V2SBrCl (space group P-3m1)
functional: r²SCAN+rVV10
total magnetic moment: 0.00 μB per formula unit

Fe3CoB4 (space group Imm2)
functional: SCAN
remark: another spin order may be lower
total magnetic moment: 4.83 μB per formula unit

BaSrI4 (space group I41/amd)
functional: r²SCAN+rVV10
total magnetic moment: 0.00 μB per formula unit

Nb5P4 (space group I4/m)
functional: DFT-r2SCAN
total magnetic moment: 0.00 μB per formula unit